pyrargyrite silver orthothioantimonite; r2SCAN and r2SCAN+rVV10; high-frequency dielectric constant ε∞: 8.53; refractive index n: 2.92; birefringence magnitude: 0.162; reflectance in the transparent region below the gap: 0.240; electronic contribution to the polarizability: 26.2 Å³ per formula unit; highest longitudinal-optic (LO) polar mode frequency: 328 cm^-1; vs experimental value: refractive index 3.1 (pyrargyrite, at 589 nm), size of the birefringence 0.2 (pyrargyrite, single crystal, at 589 nm)